Calculated properties

LiTlF₄ (R-3m, no. 166) / DFT-PBE / cell volume V (hexagonal axes, 18 atoms) 232.6 Å³
half-Heusler GdNiSb / DFT-r2SCAN / cell volume V 259.2 Å³ / number of atoms in the cell 12
cubic magnesium silicide / LAK / cell volume V (Z = 4) 251.7 Å³
La₂Lu₃YMoSb₂ (P-6m2, no. 187) / DFT-r2SCAN / cell volume V (27 atoms) 773.8 Å³